According to PBEsol, B4AsP3 (P6_3mc, #186) has a calculated band gap of 0.7 eV. At the HSE06 level, lead tetraborate (PbB4O7) (Pmn2_1, #31) shows a net moment of 0.0 μB per atom. According to r2SCAN, Ba2WInO6 (Fm-3m, #225) has a density of 7.844 g/cm³, a mean distance to the nearest neighbour of 2.186 Å, a lattice constant a of 8.276 Å and a mean distance from the In site to its 6 nearest neighbours of 2.160 Å. At the r2SCAN level, Zr3NiRh2Zn3 (P-62m, #189) shows an interband ε2 (0.5 eV) of 119, an interband ε2 (0.75 eV) of 64, an interband ε2 (1 eV) of 39, an interband ε2 (1.25 eV) of 23, an interband ε2 (1.5 eV) of 23 and an interband ε2 (2 eV) of 25. According to r2SCAN, YNi3Si2 (C2/m) has a nearest neighbours (Ni–Si) of 2.22 Å and a nearest neighbours (Y–Si) of 2.90 Å. At the HSE12s level, Mg2PtZn (Fm-3m, #225) shows a calculated band gap of 0.0 eV. According to r2SCAN, pyrochlore gadolinium titanate has a Curie Weiss temperature of -18 K. Experiment gives it a Curie-Weiss temperature of -10 K (pyrochlore, magnetic susceptibility). At the r2SCAN level, Li4NbO4 (I4/m) shows an interband ε2 (0.5 eV) of 0.00, an interband ε2 (0.75 eV) of 0.00, an interband ε2 (1 eV) of 0.00, an interband ε2 (1.25 eV) of 0.00, an interband ε2 (1.5 eV) of 0.00 and an interband ε2 (2 eV) of 0.00. At the r2SCAN level, Hf4Ir3Cu (Pmm2, #25) shows an interband ε2 (0.5 eV) of 80, an interband ε2 (0.75 eV) of 57, an interband ε2 (1 eV) of 37, an interband ε2 (1.25 eV) of 28, an interband ε2 (1.5 eV) of 22 and an interband ε2 (2 eV) of 19. According to r²SCAN+rVV10, AgTeO2F (P2_1/m, #11) has a hole mass (along b) of 2.5 m_e and a hole mass (along a) of 4.7 m_e. According to r²SCAN+rVV10, H2BOF3 (P2_1/c, #14) has an energy above hull of 0.0 meV/atom, a cohesive energy of 4.63 eV/atom and a density of 2.21 g/cm³. According to r²SCAN+rVV10, Zn(0001) on top of polar orthorhombic hafnia-structured ZrO2(210) (remark: this method failed a lab check: a work of adhesion's change between two substrates) has a work of separation of 0.79 J/m², a work of adhesion (at most twice the metal's surface energy) of 0.79 J/m² and a contact angle of 68 degrees.